Calculated properties

When Pt4CaSr [F-43m] is calculated with r2SCAN, the E above hull is 9 meV atom⁻¹, the cohesive energy of the solid is 5.41 eV/atom, the N(EF) is 0.69 per eV per atom, the bare Sommerfeld coefficient is 9.72 mJ/(mol K²), the theoretical density is 13.01 g/cm³ and the E_form (SOC) is -0.947 eV/atom.
We ran r2SCAN+rVV10, harmonic on GaLaTe2 [P21/m] (element: Ga) and found that its ratio of upper to lower edge energy of the lowest-energy phonon gap with the r2SCAN meta-GGA (taken as 1 if gapless) is 1.14, its zero-point energy EZP from r2SCAN phonons is 18.5 meV atom⁻¹, its harmonic vibrational entropy at 298 K from r2SCAN is 182.8 J/(mol K), its r2SCAN Ga-projected mean phonon frequency ⟨ω⟩ is 100 1/cm, its ⟨F⟩_Ga (r²SCAN) is 54 N/m and its single-axis r.m.s. atomic displacement √⟨u²⟩ of Ga at T = 0 K (r2SCAN meta-GGA) is 0.0573 Å.
When Bi2PdSr [Cmcm] is calculated with r2SCAN+rVV10, the E above hull is 42 meV atom⁻¹, the cohesive energy of the solid is 3.51 eV/atom, the N(EF) is 0.39 per eV per atom, the bare Sommerfeld coefficient is 3.64 mJ/(mol K²), the theoretical density is 8.70 g/cm³ and the E_form (SOC) is -0.611 eV/atom.
We ran r2SCAN on AlCu3S4 [I-42m] and found that its E above hull is 11 meV atom⁻¹, its cohesive energy of the solid is 4.02 eV/atom, its N(EF) is 0.80 per eV per atom, its bare Sommerfeld coefficient is 15.04 mJ/(mol K²) and its theoretical density is 4.01 g/cm³.
When wurtzite InN is calculated with PET-OMAD-S (machine-learned potential), the mean linear expansion coefficient α at room temperature is 4.351 10⁻⁶/K, the average Grüneisen parameter at room temperature is 0.805, the constant-pressure heat capacity at room temperature is 39.52 J/(mol K) and the entropy at 298.15 K is 47.02 J/(mol K). Experimentally, it has a linear thermal expansion coefficient of 3.8 10⁻⁶/K (wurtzite, 298 K), a heat capacity of 41.2 J/(mol K) (298 K) and a standard entropy of 10.4 cal/(mol K) (298.15 K).
When Ga5La3O12 [Ia-3d] is calculated with r2SCAN, the phonon contribution to the entropy (T = 50 K) is 22 J/(mol K), the phonon contribution to the entropy (T = 100 K) is 92 J/(mol K), the phonon contribution to the entropy (T = 200 K) is 254 J/(mol K), the phonon contribution to the entropy (T = 298 K) is 396 J/(mol K), the phonon contribution to the entropy (T = 600 K) is 700 J/(mol K) and the phonon contribution to the entropy (T = 1000 K) is 944 J/(mol K).
We ran r2SCAN on Zn2Pt3Mg [Cmmm] and found that its E above hull is 2 meV atom⁻¹, its cohesive energy of the solid is 4.35 eV/atom, its N(EF) is 0.22 per eV per atom, its bare Sommerfeld coefficient is 3.06 mJ/(mol K²), its theoretical density is 14.08 g/cm³ and its E_form (SOC) is -0.695 eV/atom.
We ran r2SCAN on Rb2CdPd3F12 [C2/m] and found that its E above hull is 67 meV atom⁻¹, its cohesive energy of the solid is 3.40 eV/atom, its N(EF) is 0.05 per eV per atom, its bare Sommerfeld coefficient is 2.2 mJ/(mol K²) and its theoretical density is 4.44 g/cm³.
We ran r2SCAN on Au6Zn8Sn [R-3] and found that its E above hull is 28 meV atom⁻¹, its cohesive energy of the solid is 2.55 eV/atom, its N(EF) is 0.24 per eV per atom, its bare Sommerfeld coefficient is 8.5 mJ/(mol K²), its theoretical density is 11.3 g/cm³ and its E_form (SOC) is -0.187 eV/atom.
When InAsS3 [Pnma] is calculated with r2SCAN+rVV10, the heat capacity at 50 K and constant volume is 33.5 J/(mol K), the heat capacity at 100 K and constant volume is 70.0 J/(mol K), the heat capacity at 200 K and constant volume is 104.0 J/(mol K), the heat capacity at 298 K and constant volume is 114.5 J/(mol K), the heat capacity at 600 K and constant volume is 122.0 J/(mol K) and the heat capacity at 1000 K and constant volume is 123.5 J/(mol K).
When Sn2Ca6ON [Fm-3m] is calculated with r2SCAN, the E above hull is 0.0 meV atom⁻¹, the cohesive energy of the solid is 4.06 eV/atom, the N(EF) is 0.47 per eV per atom, the bare Sommerfeld coefficient is 11.1 mJ/(mol K²), the theoretical density is 3.70 g/cm³ and the E_form (SOC) is -1.400 eV/atom.
We ran r2SCAN on W3Ta [R-3m] and found that its E above hull is 21 meV atom⁻¹, its cohesive energy of the solid is 8.04 eV/atom, its N(EF) is 0.32 per eV per atom, its bare Sommerfeld coefficient is 2.96 mJ/(mol K²), its theoretical density is 18.65 g/cm³ and its E_form (SOC) is -0.077 eV/atom.
When amorphous Ti51Hf26Nb18Al5 (at.%) is calculated with r2SCAN (remark: a learned potential made the glass; some cells are partly ordered), the N(EF) is 1.1 per eV per atom and the unrenormalized Sommerfeld coefficient γ is 3.1 ×10⁻⁴ k_B/K per atom.
When AlFe6Si5 [Immm] is calculated with r2SCAN, the E above hull is 0.0 meV atom⁻¹, the cohesive energy of the solid is 4.88 eV/atom, the N(EF) is 0.13 per eV per atom, the bare Sommerfeld coefficient is 3.7 mJ/(mol K²) and the theoretical density is 6.77 g/cm³.
When CsAs3O8 [C2/c] is calculated with r2SCAN, the phonon contribution to the entropy (T = 50 K) is 28 J/(mol K), the phonon contribution to the entropy (T = 100 K) is 71 J/(mol K), the phonon contribution to the entropy (T = 200 K) is 154 J/(mol K), the phonon contribution to the entropy (T = 298 K) is 228 J/(mol K), the phonon contribution to the entropy (T = 600 K) is 398 J/(mol K) and the phonon contribution to the entropy (T = 1000 K) is 541 J/(mol K).
When Ta2Bi2CaO9 [Cmc21] is calculated with r2SCAN, the phonon contribution to the entropy (T = 50 K) is 31 J/(mol K), the phonon contribution to the entropy (T = 100 K) is 94 J/(mol K), the phonon contribution to the entropy (T = 200 K) is 218 J/(mol K), the phonon contribution to the entropy (T = 298 K) is 321 J/(mol K), the phonon contribution to the entropy (T = 600 K) is 535 J/(mol K) and the phonon contribution to the entropy (T = 1000 K) is 706 J/(mol K).
When Ca2Al3O8H3 [Cmce] is calculated with r2SCAN, the heat capacity at 50 K and constant volume is 27 J/(mol K), the heat capacity at 100 K and constant volume is 90 J/(mol K), the heat capacity at 200 K and constant volume is 189 J/(mol K), the heat capacity at 298 K and constant volume is 251 J/(mol K), the heat capacity at 600 K and constant volume is 331 J/(mol K) and the heat capacity at 1000 K and constant volume is 362 J/(mol K).
We ran r2SCAN on Al3MnZn2S8 [R-3m] and found that its phonon contribution to the entropy (T = 50 K) is 20 J/(mol K), its phonon contribution to the entropy (T = 100 K) is 85 J/(mol K), its phonon contribution to the entropy (T = 200 K) is 232 J/(mol K), its phonon contribution to the entropy (T = 298 K) is 347 J/(mol K), its phonon contribution to the entropy (T = 600 K) is 574 J/(mol K) and its phonon contribution to the entropy (T = 1000 K) is 749 J/(mol K).
When Pt2NbTi [P4/mmm] is calculated with r2SCAN, the E above hull is 13 meV atom⁻¹, the cohesive energy of the solid is 6.46 eV/atom, the N(EF) is 0.63 per eV per atom, the bare Sommerfeld coefficient is 5.92 mJ/(mol K²), the theoretical density is 13.99 g/cm³ and the E_form (SOC) is -0.839 eV/atom.
We ran r2SCAN on Pd5HfAs [P4/mmm] and found that its E above hull is 0.0 meV atom⁻¹, its cohesive energy of the solid is 4.93 eV/atom, its N(EF) is 0.39 per eV per atom, its bare Sommerfeld coefficient is 6.51 mJ/(mol K²), its theoretical density is 11.48 g/cm³ and its E_form (SOC) is -0.681 eV/atom.
We ran r2SCAN on Ni3MnCa2As4 [P-4m2] and found that its E above hull is 34 meV atom⁻¹, its cohesive energy of the solid is 4.02 eV/atom, its N(EF) is 0.33 per eV per atom, its bare Sommerfeld coefficient is 7.7 mJ/(mol K²) and its theoretical density is 6.02 g/cm³.
We ran PBEsol+DMFT on Ga2V7O6 [C2/m] and found that its electronic specific heat coefficient Cel/T is 27.91 mJ/(mol K²).
When In2FeLa [Cmcm] is calculated with r2SCAN, the E above hull is 241 meV atom⁻¹, the cohesive energy of the solid is 3.61 eV/atom, the N(EF) is 0.48 per eV per atom, the bare Sommerfeld coefficient is 4.56 mJ/(mol K²) and the theoretical density is 7.33 g/cm³.
We ran r2SCAN+rVV10 on amorphous SiO2–GeO2 (56 mol% SiO2, 44 mol% GeO2) (remark: a learned potential made the glass; the cells have voids) and found that its vibrational entropy at room temperature is 1.98 k_B per atom and its E_ZPE is 93.6 meV atom⁻¹.
When ZnRh9Mo2 [P4/mmm] is calculated with r2SCAN, the E above hull is 11 meV atom⁻¹, the cohesive energy of the solid is 5.38 eV/atom, the N(EF) is 0.69 per eV per atom, the bare Sommerfeld coefficient is 19.6 mJ/(mol K²) and the theoretical density is 11.75 g/cm³.
When Au2CuAl [P4/mmm] is calculated with r2SCAN, the E above hull is 23 meV atom⁻¹, the cohesive energy of the solid is 3.82 eV/atom, the N(EF) is 0.25 per eV per atom, the bare Sommerfeld coefficient is 2.40 mJ/(mol K²), the theoretical density is 13.24 g/cm³ and the E_form (SOC) is -0.256 eV/atom.
We ran r2SCAN on Pb2BeMgAs4 [I-4] and found that its lowest optical phonon frequency at Γ (imaginary shown as negative) is 52.48 1/cm, its mean linear expansion coefficient α at room temperature is 5.720 10⁻⁶/K, its average Grüneisen parameter at room temperature is 0.633, its constant-pressure heat capacity at room temperature is 183.44 J/(mol K) and its entropy at 298.15 K is 281.60 J/(mol K).
When Al4Nb2Hf [I4/mmm] is calculated with r2SCAN, the E above hull is 52 meV atom⁻¹, the cohesive energy of the solid is 5.21 eV/atom, the N(EF) is 0.23 per eV per atom, the bare Sommerfeld coefficient is 3.85 mJ/(mol K²), the theoretical density is 6.45 g/cm³ and the E_form (SOC) is -0.414 eV/atom.
We ran PBEsol+DMFT on FeLaGe3 [I4mm] and found that its electronic specific heat coefficient Cel/T is 6.815 mJ/(mol K²).
We ran PBEsol+DMFT on InCo2Ge2 [P-3m1] and found that its electronic specific heat coefficient Cel/T is 5.480 mJ/(mol K²).
When Zr2CoS4 [Cm] is calculated with r2SCAN, the heat capacity at 50 K and constant volume is 30.8 J/(mol K), the heat capacity at 100 K and constant volume is 83.3 J/(mol K), the heat capacity at 200 K and constant volume is 137.9 J/(mol K), the heat capacity at 298 K and constant volume is 156.1 J/(mol K), the heat capacity at 600 K and constant volume is 169.4 J/(mol K) and the heat capacity at 1000 K and constant volume is 172.9 J/(mol K).
When Li2O [Fm-3m] is calculated with r2SCAN, the phonon contribution to the entropy (T = 50 K) is 0.3 J/(mol K), the phonon contribution to the entropy (T = 100 K) is 3.3 J/(mol K), the phonon contribution to the entropy (T = 200 K) is 18.0 J/(mol K), the phonon contribution to the entropy (T = 298 K) is 35.7 J/(mol K), the phonon contribution to the entropy (T = 600 K) is 78.0 J/(mol K) and the phonon contribution to the entropy (T = 1000 K) is 114.0 J/(mol K). As measured, it has a standard entropy of 9.1 cal/(mol K) (298 K).